First-principles data

We ran DFT-r2SCAN on RaF4 (space group #166) and found that its formation energy is -2.48 eV per atom. We ran DFT-r2SCAN on Y8Ru3Pt2 (space group #65) and found that its formation energy is -0.62 eV per atom.